compound & symmetry & case & functional & phonon frequency below which 50% of the heat is carried [1/cm] & phonon frequency below which 90% of the heat is carried [1/cm] \\
\hline
Cu$_{2}$OCl$_{2}$ & #70 & at a temperature of 600 K & r2SCAN & 47 & 181 \\
NbCaF$_{7}$ & #11 & at a temperature of 300 K & r2SCAN & 67 & 540 \\
CdCu$_{2}$SiTe$_{2}$S$_{2}$ & #5 & at a temperature of 300 K & r2SCAN & 27 & 50 \\
Mg$_{5}$BaSi$_{3}$ & #63 & at a temperature of 300 K & r2SCAN & 59 & 221 \\
tantalum oxide nitride & #12 & at a temperature of 300 K & r2SCAN & 58 & 223 \\